We ran HSE06 on As on N's site next to C on N's site in wurtzite GaN (P63mc) (remark: shallow levels aren't counted) and found that its highest stable q is 3 e and its lowest stable net charge is -1 e.
When the complex formed by a P dopant on a Te site and a P dopant on a Te site in zinc-blende ZnTe is calculated with HSE06 (remark: shallow levels aren't counted), the highest stable q is 1 e and the lowest stable net charge is -2 e.